Computed values

compound & symmetry & theory & result \\
\hline
monoclinic Cs2NaAcCl6 & #14 & r2SCAN+rVV10 & ⟨q_Bader⟩(Cs) 0.88 e; ⟨q_Bader⟩(Na) 0.88 e; ⟨q_Bader⟩(Ac) 2.24 e; ⟨q_Bader⟩(Cl) -0.81 e \\
triclinic AgBrF5 & #2 & r2SCAN+rVV10 & ⟨q_Bader⟩(Ag) 1.30 e; ⟨q_Bader⟩(Br) 1.56 e; ⟨q_Bader⟩(F) -0.57 e \\
trigonal BiNiNpO6 & #163 & r2SCAN+U & ⟨q_Bader⟩(Bi) 2.11 e; ⟨q_Bader⟩(Ni) 1.35 e; ⟨q_Bader⟩(Np) 2.92 e; ⟨q_Bader⟩(O) -1.06 e \\
tetragonal SrCa2YbSb2O & #107 & r2SCAN+rVV10 & ⟨q_Bader⟩(Sr) 1.40 e; ⟨q_Bader⟩(Ca) 1.39 e; ⟨q_Bader⟩(Yb) 1.42 e; ⟨q_Bader⟩(Sb) -2.03 e; ⟨q_Bader⟩(O) -1.53 e \\
BaGaAl & Cm & r2SCAN meta-GGA & ⟨q_Bader⟩(Ba) 1.13 e; ⟨q_Bader⟩(Ga) -1.26 e; ⟨q_Bader⟩(Al) 0.13 e \\
Ag5SiO4 & Pnnm & r2SCAN meta-GGA & ⟨q_Bader⟩(Ag) 0.49 e; ⟨q_Bader⟩(Si) 3.29 e; ⟨q_Bader⟩(O) -1.43 e \\
rhombohedral Sc4NiRh2Ga & #166 & r2SCAN meta-GGA & ⟨q_Bader⟩(Sc) 1.53 e; ⟨q_Bader⟩(Ni) -1.26 e; ⟨q_Bader⟩(Rh) -1.90 e; ⟨q_Bader⟩(Ga) -1.09 e \\
CsNiPaTe3 & P21/m & r2SCAN+rVV10 & ⟨q_Bader⟩(Cs) 0.77 e; ⟨q_Bader⟩(Ni) -0.10 e; ⟨q_Bader⟩(Pa) 1.80 e; ⟨q_Bader⟩(Te) -0.82 e \\
orthorhombic NbV4Mo3 & #47 & r2SCAN meta-GGA & ⟨q_Bader⟩(Nb) 0.03 e; ⟨q_Bader⟩(V) 0.53 e; ⟨q_Bader⟩(Mo) -0.72 e \\
monoclinic Ni13Ga5 & #12 & r2SCAN meta-GGA & ⟨q_Bader⟩(Ni) -0.16 e; ⟨q_Bader⟩(Ga) 0.40 e \\
tetragonal VRh2Zn & #123 & r2SCAN meta-GGA & ⟨q_Bader⟩(V) 1.23 e; ⟨q_Bader⟩(Rh) -0.79 e; ⟨q_Bader⟩(Zn) 0.34 e \\
SrZrO3 & R-3 & r2SCAN meta-GGA & ⟨q_Bader⟩(Sr) 1.62 e; ⟨q_Bader⟩(Zr) 2.62 e; ⟨q_Bader⟩(O) -1.41 e \\
orthorhombic YAgGa & #44 & r2SCAN meta-GGA & ⟨q_Bader⟩(Y) 1.68 e; ⟨q_Bader⟩(Ag) -1.01 e; ⟨q_Bader⟩(Ga) -0.67 e \\
trigonal Mg4Pd2Zn3 & #164 & r2SCAN meta-GGA & ⟨q_Bader⟩(Mg) 1.56 e; ⟨q_Bader⟩(Pd) -1.95 e; ⟨q_Bader⟩(Zn) -0.78 e \\
triclinic MgMn3Pd6 & #2 & r2SCAN meta-GGA & ⟨q_Bader⟩(Mg) 1.59 e; ⟨q_Bader⟩(Mn) 0.83 e; ⟨q_Bader⟩(Pd) -0.68 e \\
Fe3Ir8 & C2/m & r2SCAN meta-GGA & ⟨q_Bader⟩(Fe) 0.82 e; ⟨q_Bader⟩(Ir) -0.31 e \\
monoclinic La4PTe2Se & #10 & r2SCAN+rVV10 & ⟨q_Bader⟩(La) 1.55 e; ⟨q_Bader⟩(P) -1.96 e; ⟨q_Bader⟩(Te) -1.36 e; ⟨q_Bader⟩(Se) -1.52 e \\
orthorhombic La3Mg2Ga9 & #71 & r2SCAN meta-GGA & ⟨q_Bader⟩(La) 1.31 e; ⟨q_Bader⟩(Mg) 1.47 e; ⟨q_Bader⟩(Ga) -0.76 e \\
CsCoIO6 & P312 & r2SCAN meta-GGA & ⟨q_Bader⟩(Cs) 0.93 e; ⟨q_Bader⟩(Co) 1.67 e; ⟨q_Bader⟩(I) 3.54 e; ⟨q_Bader⟩(O) -1.02 e \\
orthorhombic Y3Rh2Si3 & #63 & r2SCAN meta-GGA & ⟨q_Bader⟩(Y) 1.65 e; ⟨q_Bader⟩(Rh) -1.30 e; ⟨q_Bader⟩(Si) -0.78 e \\
orthorhombic BaRh5As2 & #71 & r2SCAN meta-GGA & ⟨q_Bader⟩(Ba) 1.25 e; ⟨q_Bader⟩(Rh) -0.26 e; ⟨q_Bader⟩(As) 0.01 e \\
tetragonal ZnNi2O4 & #141 & r2SCAN+U & ⟨q_Bader⟩(Zn) 1.35 e; ⟨q_Bader⟩(Ni) 1.47 e; ⟨q_Bader⟩(O) -1.07 e \\
trigonal InGeIrO6 & #163 & r2SCAN meta-GGA & ⟨q_Bader⟩(In) 2.05 e; ⟨q_Bader⟩(Ge) 2.53 e; ⟨q_Bader⟩(Ir) 2.05 e; ⟨q_Bader⟩(O) -1.10 e \\
monoclinic Ba5SrAu4 & #12 & r2SCAN meta-GGA & ⟨q_Bader⟩(Ba) 0.92 e; ⟨q_Bader⟩(Sr) 1.39 e; ⟨q_Bader⟩(Au) -1.50 e \\